| Formula | Symmetry | Method | Remark | Magnetic moment [μB per formula unit] |
|---|---|---|---|---|
| Sr6Sn2NF | Fm-3m | r²SCAN+rVV10 | - | 0.00 |
| TlTaCl6 | P312 | PBE | - | 0.00 |
| LiBe4AlN4 | C2/c | r2SCAN | - | 0.00 |
| MnReB8 | P2/m | r²SCAN+SOC | another spin order may be lower | 0.83 |
| YbAuHg | P-62m | r2SCAN | - | 0.00 |
| Re2O5 (dirhenium pentoxide) | P6/mmm | r2SCAN | - | 0.00 |
| (S3F3)(AsF6) | Cm | r²SCAN+D4 | - | 0.00 |
| La4CoGa12 | Im-3m | r2SCAN | - | 0.00 |
| Cs3GaF7 | P4/mbm | r2SCAN | - | 1.00 |
| Mg3GeO5 | C2/m | r2SCAN | - | 0.00 |
| K2LiMnH6 | P-3m1 | r2SCAN | the magnetic order is undecided | 2.0 |
| RbNa2MnO3 | Pnma | PBE+U | another spin order may be lower | 4.00 |
| Gd3S2F4 | I4/mmm | HSE06 | another spin order may be lower | 21.49 |
| CsAlF4 (caesium tetrafluoroaluminate) | P4/mmm | HSE06 | - | 0.00 |
| Rh2AgSn | Fm-3m | r2SCAN | - | 0.00 |
| GaAlTe2 | P-6m2 | HSE06 | - | 0.00 |
| SrCuCl4 | I4/mcm | LDA | another spin order may be lower | 0.64 |
| Er2MgCu2 | P4/mbm | r2SCAN | 4f moments left out | 0.00 |
| NiCu | Pm-3m | r2SCAN | - | 0.3 |
| L12 NiPt3 | Pm-3m | PBEsol | doubtful; other calculations of this phase find no net moment | 1.27 |
| MnP-type PtGe | Pnma | r2SCAN | - | 0.00 |
| KIO3 (potassium iodate) | Cc | r²SCAN+rVV10 | - | 0.00 |
| Mn6Rh2Zn5 | I-42m | PBE | - | 0.00 |
| CrIr2O7 | C2/c | r²SCAN+rVV10 | - | 2.07 |